1. CsMoBr6 (C2/c): r²SCAN+U+rVV10 magnetic moment 0.12 μB per atom
2. KLi6BiO6 (R-3m), at 300 K: r²SCAN wavenumber below which vibrational modes carry 50% of the heat current 61 cm^-1, wavenumber below which vibrational modes carry 90% of the heat current 295 cm^-1
3. Th$_{2}$SiH$_{2}$S (P-3m1), temperature: 300: r²SCAN κ$_{ph}$ ∥ c (300 K, BTE, r2SCAN) 9.41 W/m-K
4. K$_{2}$LiTaSe$_{2}$S$_{2}$ (Fmm2): r²SCAN+rVV10 hydrostatic piezoelectric coefficient d$_{h}$ 2.7 pC/N, lowest eigenvalue of the piezoelectric strain tensor d$_{3jk}$ (field along polar axis 3) -12.2 pC/N, largest shear piezoelectric strain constant 37.5 pC/N, maximum thickness-shear electromechanical coupling coefficient k² 14.5 %
5. La$_{6}$Cr$_{6}$O$_{17}$ (C2): r²SCAN+U computed bandgap energy 1.91 eV
6. beta-quartz GeO$_{2}$: r²SCAN hole effective mass in the ab plane 10 mₑ, hole effective mass along c 3.7 mₑ
7. CH$_{5}$FO$_{4}$PSc (P2$_{1}$2$_{1}$2$_{1}$): r²SCAN and r²SCAN+rVV10 low-frequency dielectric constant 6.4
8. Ba3Sc2WO9 (P-3m1): r²SCAN EFG tensor eigenvalue V$_{zz}$ for Sc 0.25 ×10²¹ V/m², asymmetry parameter of the electric field gradient at Sc 0.00, magnitude of e²qQ/h at the Sc site 1.35 MHz, Sc NQR frequency ν$_{NQR}$ (highest line) 0.288 MHz, EFG tensor eigenvalue V$_{zz}$ for W 2.39 ×10²¹ V/m², asymmetry parameter of the electric field gradient at W 0.00
9. HoNiGe$_{2}$ (131) (Cmcm), terminated by Ni over Ge: r²SCAN γ$_{surf}$ 1.07 J/m2
10. SrPt$_{2}$GeSi (P4/nmm): r²SCAN interband part of Im ε(ω) at a photon energy of 3 eV 7.8, interband part of Im ε(ω) at a photon energy of 5 eV 6.1
11. ScHf$_{2}$Ga$_{2}$ (P4/mbm): r²SCAN magnitude of e²qQ/h at the Hf site 763 MHz, Hf NQR frequency ν$_{NQR}$ (highest line) 163 MHz, EFG tensor eigenvalue V$_{zz}$ for Ga -2.65 ×10²¹ V/m², asymmetry parameter of the electric field gradient at Ga 0.55, magnitude of e²qQ/h at the Ga site 10.9 MHz, Ga NQR frequency ν$_{NQR}$ (highest line) 5.74 MHz
12. Ba$_{3}$Cu$_{3}$Ga$_{8}$ (Immm): r²SCAN product of resistivity and electron mean free path along the least favourable axis 34.1 ×10⁻¹⁶ Ω m²
13. BaZnTiSe$_{4}$ (P4/nbm), temperature: 300 K: r²SCAN+rVV10 size of cubic forces relative to harmonic forces in per cent for classical thermal motion 18, percent of heat-carrying phonon scattering due to four-phonon processes 8, coherence contribution to lattice thermal conductivity in percent 6
14. K$_{2}$PbF$_{6}$ (P-3m1): r²SCAN average electron effective mass 0.99 mₑ
15. BaNb$_{2}$O$_{4}$ (Pbcm): r²SCAN m*$_{DOS}$ (electrons) 4.5 mₑ, CB effective density of states at room temperature 2.4e+20 cm^-3, CB1–CB2 separation 0.00 eV, m$_{h}$* 0.61 mₑ, m*$_{DOS}$,h 0.58 mₑ, effective density of states in the valence band at room temperature 1.1e+19 cm^-3
16. NbV2Ga (P4/mmm): r²SCAN ε$_{1}$ at 633 nm 7.1, optical dielectric constant (imaginary part, 633 nm) 30
17. Ag2PbNpCl8 (P-1): r²SCAN+U magnetic moment 0.25 μB per atom
18. Sr$_{2}$Au$_{6}$GaSi (R-3m): r²SCAN product of resistivity and electron mean free path along the least favourable axis 25.9 ×10⁻¹⁶ Ω m²
19. Co$_{2}$Ir (Immm): r²SCAN bulk modulus K 228 GPa
20. Co$_{5}$Ge (P2/m): HSE computed bandgap energy 0.00 eV
21. Rh$_{2}$AuGe (Fm-3m): RPA@r²SCAN formation enthalpy -0.13 eV per atom
22. RbHP2O6 (C2/c): r²SCAN average electron effective mass 0.55 mₑ
23. SrV$_{2}$O$_{5}$ (C2/c): r²SCAN+U V/N 13.1 Å3/atom
24. ErTaRu$_{2}$ (331) (Fm-3m): r²SCAN WF 3.55 eV
25. KCu3F9 (Amm2): r²SCAN free-carrier plasma frequency 2.22 eV, rms band velocity at the Fermi level 5.80 ×10⁵ m/s, λ × ρ$_{0}$ 57.8 ×10⁻¹⁶ Ω m², lowest Drude plasma frequency 0.14 eV, maximum plasma frequency 3.83 eV, product of bulk resistivity and mean free path (ρ$_{0λ}$) along the optimal axis 19.3 ×10⁻¹⁶ Ω m²
26. Cr(PO4)F (C2/c): r²SCAN+U distance to the convex hull 45 meV per atom, mass density 3.37 g/cm3
27. Th$_{2}$CN (R-3m): Eliashberg theory (on r²SCAN's linear response, with PBEsol's spin-orbit correction) Sommerfeld coefficient γ (r2SCAN, SOC-corrected where applicable) 8.11 mJ/(mol K²), T$_{c}$ (anisotropic Eliashberg, r2SCAN, any SOC correction included) 16.0 K, λ 0.95, isotropic Eliashberg T$_{c}$ 16.1 K, relative spread of the superconducting gap over the Fermi surface (r2SCAN, with any SOC correction) 8 %, defect-free London length λ$_{L}$ calculated with r2SCAN, including the spin-orbit correction if any 56 nm
28. fergusonite LaNbO$_{4}$, under biaxial strain of +2% in the (010) plane, other dimensions fixed: r²SCAN wavenumber of the lowest-lying optical phonon at the Brillouin zone centre (negative if imaginary) 100.1 cm^-1, mean high-frequency relative permittivity 4.326, directionally averaged long-wavelength refractive index 2.080 [expt.: unstrained LaNbO4 (C2/c): refractive index = 2.087 (at 589 nm, least principal value)]
29. FrCuO (100) (Cmcm), film thickness 12.2 Å: MS0 E$_{vac}$ − E$_{CBM}$ 1.28 eV
30. Pd5Ge (C2/m), (110) surface, 13.3 Å film: HSE WF 4.99 eV
31. YInS$_{2}$ (R-3m): TM orientationally averaged effective hole mass (harmonic average) 0.303 mₑ
32. Ba$_{2}$Sc$_{3}$GaO$_{8}$ (P3), same cell size and shape as Ba$_{2}$Al$_{3}$GaO$_{8}$: GGA-PBEsol computed bandgap energy 3.23 eV